| Crystal | Space group | System | Theory | Result | expt. |
|---|---|---|---|---|---|
| diamond (C) | - | - | GFN1-xTB (tight binding) | calculated direct band gap 6.040 eV | smallest direct gap = 7.3 eV (diamond, 298 K) |
| CuHfInO<sub>4</sub> | R3m, no. 160 | - | r²SCAN | formation energy from the elements -2.1 eV atom⁻¹ | - |
| AlSnV<sub>8</sub> | R-3m, no. 166 | - | PBE | theoretical density 6.38 g/cm³; energy relative to competing phases 19 meV per atom; energy of cohesion 5.03 eV atom⁻¹; Fermi-level density of states 1.07 per eV per atom | - |
| GaAlCl4 | I41/a | - | r2SCAN+rVV10 | net spin moment 0.0 μ_B/atom | - |
| Ca6PtPbN2 | Fm-3m | - | r²SCAN | formation energy from the elements -0.9 eV atom⁻¹ | - |
| Sb2Se2Te | R-3m | sheet, 1 layer | MACE-MPA-0+D3(BJ) (machine-learned potential) | energy of cleavage 0.4 J m-2 | - |
| montroydite (HgO) | - | - | DD-r2SCANH with spin-orbit coupling | calculated energy band gap 2.9 eV | band gap = 2.2 eV |
| PTa | I4<sub>1</sub>md, no. 109 | - | BLYP | lowest Γ-point phonon frequency excluding acoustic modes (imaginary reported as negative) 127.4 cm-1 | - |